Calculated properties

compound; space group; case; functional; remark; result
SnGaCaH; P3m1; -; r²SCAN; -; E_f -0.47 eV/atom
Zr₅As₃S; P6₃/mcm; -; r²SCAN; -; "Zr 4d PDOS at E_F (states/eV/Zr atom) 0.73; As 4s PDOS at E_F (states/eV/As atom) 0.016; As 4p PDOS at E_F (states/eV/As atom) 0.11; S 3p PDOS at E_F (states/eV/S atom) 0.073"
CuHo₅S₄; C2/m; neutral vacant Cu site; r²SCAN; 4f moments left out; vacancy-induced Δμ_tot 0.00 μ_B
sudovikovite (platinum(IV) selenide); -; shear strain of +1.8% between the [1-100] and [11-20] directions; HSE06+D3(BJ); -; mean density of states in a window of roughly ±0.2 eV centred on E_F 0.069 states/eV per atom